DFT results

BaP₂N₄ (space group Imm2, no. 44) by r²SCAN => mass per unit volume 4.58 g/cm³, energy above the convex hull of competing phases 39 meV atom⁻¹, cohesive energy of the solid 5.00 eV atom⁻¹
iodine trichloride (ICl₃) (space group P-1, no. 2) by diffusion Monte Carlo on cohesion (with LDA's fixed nodes, against r2SCAN+rVV10) => DMC correction to the cohesive energy -0.26 eV atom⁻¹
K2NaBi (space group P63/mmc) by HSE06 with spin-orbit coupling => signed inversion gap at the HSE06 level (positive if normal, negative if inverted) -0.13 eV, energy gap Eg from HSE06 with spin-orbit interaction 0.00 eV, HSE06 topologically non-trivial gap 0.00 eV
cadmium hydroxide (Cd(OH)₂) (space group Pna2₁, no. 33) by HSE06 => calculated direct gap Eg^dir 3.40 eV